Calculated properties

| formula | space group | theory | superconducting Tc (mu* = 0.10) [K] | superconducting Tc (mu* = 0.16) [K] |
|---|---|---|---|---|
| CaPtSi₃ | I4mm, #107 | DFT-r2SCAN | 2.8 | 0.87 |
| MnRhTi₂ | P4/mmm, #123 | DFT-r2SCAN | 0.00 | 0.00 |